PtHgF6 (R-3) by DFT (r2SCAN) → effective mass of electrons 1.90 m_e